Simulation summary

LDA predicts that CdGeZn2O4 (P2/m, no. 10) has a CBM effective mass of 0.46 m_0.
r2SCAN gives BaYCuSeS2 (Cmcm) a CBM effective mass of 0.66 m_0.
HSE06 predicts that strontium scandate (Ama2, no. 40) has a CBM effective mass of 0.53 m_0.
r2SCAN gives Sr2LaNbO6 (C2/m) (remark: doubtful) a CBM effective mass of 0.93 m_0.
r2SCAN predicts that Gd2Mo4O15 (P-1, no. 2) has a CBM effective mass of 21.00 m_0.
optPBE-vdW predicts that SrCd2TeO6 (R-3) has a CBM effective mass of 0.29 m_0.
r2SCAN+U predicts that melilite-type Eu2MnSi2O7 has a CBM effective mass of 0.54 m_0.
r2SCAN gives Cu2HgGeSe2S2 (Fmm2, no. 42) a CBM effective mass of 0.10 m_0.